With r2SCAN0, we obtain for TlB2F7 (space group P-6m2) a volume of the conventional unit cell (Z = 1) of 170.5 Å³. With r²SCAN, we obtain for B2 ScRh a cell volume V of 33.07 Å³ and a number of atoms in the cell of 2.